DFT results

Crystal; Space group; System; Theory; Remark; Surface ionisation energy [eV]
(001) double perovskite Ca2InO6Os surface; -; terminated by 2 O over InOs, from the bulk band edges; DFT-r2SCAN; -; 5.04
Sb5ScSe6Te3; Cm; freestanding sheet, 2-layer stack; rVV10; doubtful; 4.41
(01-12) F6NiRu surface; R-3; terminated by half a layer of F over 2 F, NiRu, 2 F, 2 F and 2 F, from the bulk band edges; r2SCAN+U; -; 7.46
(100) Br2Cl4Rb2Ti surface; I4/mmm; film thickness 3.6 Å; DFT (LDA); -; 6.54
(100) Cu2O5Y2 surface; Pna2_1; terminated by half a layer of O over Cu, Y, half a layer of O and O, from the bulk band edges; DFT-HSE06; -; 6.61
(010) ordered Cd0.5Zn0.5S surface; Cm; film thickness 5.9 Å; PBEsol+D3; -; 5.96
FeV2Se4; Cm; (20-1) surface, ending in Se over Se and Fe, from the bulk band edges; DFT-HSE06; -; 5.90
(10-1) O10Sc2Se2Te surface; P2_1/c; terminated by half a layer of O over O, O, half a layer of O, 2 O, SeTe, O, Sc2O2, Se2O2, Sc2O2, O, SeTe, 2 O and 2 O, from the bulk band edges; DFT-r2SCAN; -; 7.80
(010) ordered LiBr0.5I0.5 surface; Cm; film thickness 10.8 Å; DFT-r2SCAN; -; 6.86
(010) AsRuSb surface; P2_1/c; film thickness 12.8 Å; DFT-HSE06; -; 5.24
(11-20) CSScY surface; R3m; film thickness 8.9 Å; DFT-HSE06; -; 3.55
CaZnNI; Pbca; (101) surface; r2SCAN+rVV10; -; 4.21
(11-2) Mo2O12Y5 surface; C2/m; -; DFT-r2SCAN; -; 4.10
(100) titanite-type AlCaFO4Si surface; -; terminated by O over O and CaAlSiF, from the bulk band edges; DFT-r2SCAN; -; 7.37
(110) C-type thulium oxide surface; -; terminated by Tm over 3 O, from the bulk band edges; DFT-HSE06; 4f levels left out; 5.94
Al2CS; P-3m1; (0001) surface; DFT-r2SCAN; -; 5.84